Calculated properties

compound	space group	theory	remark	ΔE<sub>mix</sub> vs. Fm-3m BaS and Fm-3m SrS [meV/atom]
ordered Ba<sub>0.25</sub>Sr<sub>0.75</sub>S	No. 221	LDA	doubtful: it includes the strain energy of another functional's geometry	29.39